At the r²SCAN level, the (100) surface plane of Ga4NiCa [#63] (terminated by Ga4NiCa over Ga4NiCa) shows a directionally averaged tensile surface stress of 1.7 N/m.
At the r²SCAN level, the (241) surface plane of Ag2CaF4 [#65] (terminated by 2 F over CaAg2) shows a directionally averaged tensile surface stress of 0.1 N/m.